CmAt3 [R-3] was studied in r2SCAN+rVV10, where its field gradient Vzz (At) equals -32.3 ×10²¹ V/m² and its field gradient's asymmetry (At) equals 0.20. Ga2Mn3Lu3Si [P-62m] was studied in r²SCAN, where its electrons per atom (filled shells, Ga 4s) equals 1.1, its band centre from the Fermi level (filled shells, Ga 4s) equals -6.58 eV, its electrons per atom (filled shells, Ga 4p) equals 2.7, its band centre from the Fermi level (filled shells, Ga 4p) equals -1.96 eV, its electrons per atom (filled shells, Si 3p) equals 3.4 and its band centre from the Fermi level (filled shells, Si 3p) equals -3.16 eV.